Computed values

Q: What does r2SCAN + spin-orbit coupling give for monoclinic Sr4Bi2O [P21/m, #11] (remark: The undoped crystal's own electrons and holes change the coefficient by 10 μV/K or more up to 10¹⁹ per cm³ at 600 K and up to 10²⁰ at 900 K, and the second set's often at heavier doping and lower temperature too. Those values, of which some even have their sign reversed, hang on the gap, and on giving electrons and holes the same relaxation time. r2SCAN usually makes a gap too narrow. HSE06 gives these bands a gap of 0.14 eV)?
A: The intrinsic S at T = 300 K along the principal axis with the smallest σ is -198 μV K⁻¹, the intrinsic S at T = 600 K along the principal axis with the smallest σ is 6 μV K⁻¹ and the intrinsic S at T = 900 K along the principal axis with the smallest σ is 80 μV K⁻¹.

Task: estimate the HSE06 + spin-orbit coupling result for BaAs2P [C2/m].
Answer: thermoelectric power of the undoped crystal at 600 K -150 μV K⁻¹ and thermoelectric power of the undoped crystal at 900 K -175 μV K⁻¹

Task: estimate the HSE06 + spin-orbit coupling result for orthorhombic TiRuGe [Ima2, #46].
Answer: thermoelectric power of the undoped crystal at 300 K 5 μV K⁻¹, thermoelectric power of the undoped crystal at 600 K 4 μV K⁻¹ and thermoelectric power of the undoped crystal at 900 K -3 μV K⁻¹

Q: What does HSE06 + spin-orbit coupling give for Hf2Pd2AlBi [I-42d]?
A: The intrinsic Saa(300 K) is -403 μV K⁻¹, the intrinsic Saa(600 K) is -187 μV K⁻¹, the intrinsic Saa(900 K) is -136 μV K⁻¹, the thermopower S (undoped, c direction, 300 K) is 224 μV K⁻¹, the thermopower S (undoped, c direction, 600 K) is -8 μV K⁻¹ and the thermopower S (undoped, c direction, 900 K) is -50 μV K⁻¹.

Q: What does HSE06 + spin-orbit coupling give for tetragonal HgCdTe2 [P-4m2, #115]?
A: The thermoelectric power of the undoped crystal at 300 K is -589 μV K⁻¹, the thermoelectric power of the undoped crystal at 600 K is -286 μV K⁻¹ and the thermoelectric power of the undoped crystal at 900 K is -187 μV K⁻¹.

Q: What does r2SCAN + spin-orbit coupling give for Li4SrN2 [I41/amd] (remark: The undoped crystal's own electrons and holes change the coefficient by 10 μV/K or more up to 10¹⁸ per cm³ at 900 K, and the second set's often at heavier doping and lower temperature too. Those values hang on the gap, and on giving electrons and holes the same relaxation time. r2SCAN usually makes a gap too narrow. HSE06 gives these bands a gap of 1.83 eV)?
A: The intrinsic Saa(900 K) is -659 μV K⁻¹ and the thermopower S (undoped, c direction, 900 K) is -739 μV K⁻¹.

Q: What does HSE06 + spin-orbit coupling give for Be2GeSiAs4 [I-4]?
A: The intrinsic Saa(600 K) is -36 μV K⁻¹, the intrinsic Saa(900 K) is 32 μV K⁻¹, the thermopower S (undoped, c direction, 600 K) is 157 μV K⁻¹ and the thermopower S (undoped, c direction, 900 K) is 187 μV K⁻¹.

Q: What does r2SCAN + spin-orbit coupling give for tetragonal BaZnTiSe4 [P4/nbm, #125]?
A: The intrinsic Saa(900 K) is 629 μV K⁻¹.

Task: estimate the r2SCAN + spin-orbit coupling result for orthorhombic ZrGeSe3S [Cmc21, #36] (remark: The undoped crystal's own electrons and holes change the coefficient by 10 μV/K or more up to 10¹⁸ per cm³ at 900 K, and the second set's often at heavier doping and lower temperature too. Those values hang on the gap, and on giving electrons and holes the same relaxation time. r2SCAN usually makes a gap too narrow. HSE06 gives these bands a gap of 1.24 eV).
Answer: thermoelectric power of the undoped crystal at 600 K 53 μV K⁻¹ and thermoelectric power of the undoped crystal at 900 K 36 μV K⁻¹

Q: What does r2SCAN + spin-orbit coupling give for orthorhombic Ca2ZnBi2 [Cmc21, #36] (remark: The undoped crystal's own electrons and holes change the coefficient by 10 μV/K or more up to 10¹⁹ per cm³ at 300 K, up to 10²⁰ at 600 K and up to 10²⁰ at 900 K, and the second set's often at heavier doping and lower temperature too. Those values, of which some even have their sign reversed, hang on the overlap, and on giving electrons and holes the same relaxation time. r2SCAN can close a real gap. HSE06 gives these bands no gap)?
A: The thermoelectric power of the undoped crystal at 300 K is -16 μV K⁻¹, the thermoelectric power of the undoped crystal at 600 K is -20 μV K⁻¹ and the thermoelectric power of the undoped crystal at 900 K is -21 μV K⁻¹.

Task: estimate the r2SCAN + spin-orbit coupling result for Ag2SnSe2S [Cmc21] (remark: The undoped crystal's own electrons and holes change the coefficient by 10 μV/K or more up to 10¹⁸ per cm³ at 300 K, up to 10¹⁹ at 600 K and up to 10²⁰ at 900 K, and the second set's often at heavier doping and lower temperature too. Those values, of which some even have their sign reversed, hang on the gap, and on giving electrons and holes the same relaxation time. r2SCAN usually makes a gap too narrow. HSE06 gives these bands a gap of 0.80 eV).
Answer: intrinsic Saa(300 K) -317 μV K⁻¹, intrinsic Saa(600 K) -184 μV K⁻¹, intrinsic Saa(900 K) -148 μV K⁻¹, intrinsic Seebeck coefficient along the b axis at 300 K -370 μV K⁻¹, intrinsic Seebeck coefficient along the b axis at 600 K -176 μV K⁻¹ and intrinsic Seebeck coefficient along the b axis at 900 K -121 μV K⁻¹

Task: estimate the r2SCAN + spin-orbit coupling result for K2SrCdSb2 [Pmc21] (remark: The undoped crystal's own electrons and holes change the coefficient by 10 μV/K or more up to 10¹⁸ per cm³ at 600 K and up to 10¹⁹ at 900 K, and the second set's often at heavier doping and lower temperature too. Those values hang on the gap, and on giving electrons and holes the same relaxation time. r2SCAN usually makes a gap too narrow. HSE06 gives these bands a gap of 0.73 eV).
Answer: thermopower S (undoped, c direction, 300 K) -219 μV K⁻¹, thermopower S (undoped, c direction, 600 K) -158 μV K⁻¹ and thermopower S (undoped, c direction, 900 K) -112 μV K⁻¹